Computed values

Compound & Space group & Case & Method & Result \\
\hline
c-BN & - & beryllium–carbon complex (BeB–CN) & HSE & pairing energy for $\mathrm{Be_{B}}^{-}$ + $\mathrm{C_{N}}^{+}$ -> ($\mathrm{Be_{B}}$-$\mathrm{C_{N}}$)$^{0}$ (energy released on pairing) 1.54 eV; pairing energy for $\mathrm{Be_{B}}^{-}$ + $\mathrm{C_{N}}^{0}$ -> ($\mathrm{Be_{B}}$-$\mathrm{C_{N}}$)$^{-}$ (energy released on pairing) 0.41 eV; pairing energy for $\mathrm{Be_{B}}^{-}$ + $\mathrm{C_{N}}^{-}$ -> ($\mathrm{Be_{B}}$-$\mathrm{C_{N}}$)$^{2-}$ (energy released on pairing) -1.86 eV \\
orthorhombic BaPtGa$_{2}$ & #63 & - & r²SCAN & d$_{NN}$(Pt–Ga) 2.58 Å; d$_{NN}$(Ba–Pt) 3.28 Å \\